formula, space group, theory, longitudinal wave velocity of the polycrystalline aggregate [km/s], polycrystalline transverse sound velocity [km/s], Debye temperature ΘD from the average sound velocity [K]
ordered Ga0.8Al0.2P0.8As0.2, #44, GGA-PBEsol, 6.040, 3.489, 420.2